crystal	space group	method	vibrational frequency with the highest IR intensity [cm-1]	infrared intensity IIR of the strongest IR-active phonon [km/mol]	total IR intensity [km/mol]	highest longitudinal-optic (LO) polar mode frequency [cm-1]
La2CrO6	C2/c	r²SCAN	271	1135	7418	991